Computed values

Task: estimate the r2SCAN+rVV10 result for Pm-3m ScPt3(110) on I-42d CuGaSe2(110).
Answer: smallest cross-interface atomic separation 2.39 angstrom and interfacial dipole 0.03 eV